Computed values

We ran DFT-r2SCAN on amorphous Zr50Nb29Ta21 (remark: a learned potential made the glass; some cells are partly ordered) and found that its electrical resistivity at 300 K from the Kubo-Greenwood formula is 131 micro-ohm cm.
When non-crystalline Ni₀.₅₄Ti₀.₂₇Hf₀.₁₉ is calculated with DFT-r2SCAN (remark: a learned potential made the glass), the electrical resistivity at 300 K from the Kubo-Greenwood formula is 198 micro-ohm cm.